{"compound": "TiIr₃(110) contact to ZnF₂(110)", "method": "r2SCAN+rVV10 with HSE06 band edges", "remark": "this method failed a lab check: a barrier's change between two metals on one substrate", "electron barrier [eV]": 1.87, "hole barrier [eV]": 4.29}
{"compound": "petedunnite (CaZnSi₂O₆)", "method": "r2SCAN", "density [g/cm³]": 3.85, "energy above competing phases [meV/atom]": 10, "cohesive energy [eV/atom]": 5.87}
{"compound": "film of SrPd₅(0001) on Cu(111)", "method": "r2SCAN+rVV10", "work of separation [J/m²]": 3.45, "shortest distance across [Å]": 2.40, "contact potential [eV]": 0.188}
{"compound": "Au₂AgCu₂Sn₂", "space_group": "No. 12", "method": "PET-OMAD-S (machine-learned potential)", "remark": "without LO-TO splitting", "highest zone-center phonon frequency [cm⁻¹]": 190}
{"compound": "Bi(N3)3", "space_group": "P-1", "method": "r2SCAN+D4", "shear modulus [GPa]": 13, "Young's modulus [GPa]": 34}
{"compound": "LaMnB4", "space_group": "Pbam", "method": "r2SCAN", "elastic constant (C11) [GPa]": 409, "elastic constant (C12) [GPa]": 27.0, "elastic constant (C13) [GPa]": 78.4, "elastic constant (C22) [GPa]": 383, "elastic constant (C23) [GPa]": 80.2, "elastic constant (C33) [GPa]": 252}
{"compound": "amorphous Al2O3", "system": "Pd on Al's site, mean over sites", "method": "r2SCAN", "remark": "the same calculation in HSE06 failed its lab check; a learned potential made the glass", "transition level above valence band (+1/0) [eV]": 0.52, "transition level above valence band (0/-1) [eV]": 1.55, "transition level above valence band (-1/-2) [eV]": 2.80, "transition level above valence band (-2/-3) [eV]": 3.60, "transition level above valence band (-1/-3) [eV]": 3.20}
{"compound": "Mg3Ru3Ga2B", "space_group": "P-62m", "method": "r2SCAN", "mean interband ε2 from 800 to 2500 nm": 35}
{"compound": "TiRh₂", "system": "slab cut parallel to the (010) plane, ca. 12 Å thick, outermost titanium exchanged for tantalum", "method": "HSE03", "calculated band gap [eV]": 0.00}
{"compound": "Ca2ZnBi2", "space_group": "Cmc21", "method": "r2SCAN+rVV10", "volume [Å³ per atom]": 29.1}
{"compound": "Zr2Ni2Ga", "space_group": "P4/mbm", "method": "r2SCAN", "absorption of a small sphere in water (400 to 700 nm) [μm²/μm³]": 12, "absorption of a small sphere in water (700 to 1350 nm) [μm²/μm³]": 4.5}
{"compound": "90.5Ga₂O₃·9.5ZnO glass", "method": "r2SCAN+rVV10", "remark": "a learned potential made the glass; this method failed its lab check; its conductivities tend to be low", "Allen-Feldman thermal conductivity (100 K) [W/(m K)]": 0.504, "Allen-Feldman thermal conductivity (150 K) [W/(m K)]": 0.675, "Allen-Feldman thermal conductivity (200 K) [W/(m K)]": 0.788, "Allen-Feldman thermal conductivity (250 K) [W/(m K)]": 0.866, "Allen-Feldman thermal conductivity (400 K) [W/(m K)]": 0.989, "Allen-Feldman thermal conductivity (500 K) [W/(m K)]": 1.03}